Compound	Space group	Functional	Remark	Result
Ga4As3Sb	P3m1	r²SCAN	-	volume of the unit cell 194.1 Å³; number of formula units Z 1; volume per atom 24.26 Å³
Mg3Pt2Au	P4/mmm	GGA-PBEsol	-	volume of the unit cell 95.74 Å³; number of atoms in the cell 6
Ca2YMg4Ge4	Immm	r²SCAN	-	conventional cell volume 484.9 Å³; number of formula units Z 2
Bi2TiCrO8	I-4	GGA-PBE	doubtful	unit cell volume 317.5 Å³; number of atoms in the cell 24; volume per atom 13.23 Å³
SrRu2SiBi2	R-3m	r²SCAN	-	volume of the conventional unit cell (hexagonal axes) 413.8 Å³; number of formula units Z 3
CaRh2O4	P2/m	r²SCAN	-	unit cell volume 85.40 Å³; number of formula units Z 1
Hf3AuGa	Pmn21	r²SCAN	-	unit cell volume 392.6 Å³; number of formula units Z 4; volume per atom 19.63 Å³
TiGe2SiO8	Pmmn	rigid-ion Morse (force field)	-	unit cell volume (Z = 2) 225.4 Å³
TaTiHf2Nb2Si4	P2/m	r²SCAN	-	conventional cell volume (10 atoms) 163.1 Å³
LaNi3B	Imma	r²SCAN	-	cell volume V 286.6 Å³; number of atoms in the cell 20
BaSrAl2Nb2O10	C2	r²SCAN	-	unit cell volume 438.0 Å³; number of atoms in the cell 32
niobium carbide	Immm	rev-vdW-DF2	-	volume of the unit cell 44.72 Å³; number of atoms in the cell 4; volume per atom 11.18 Å³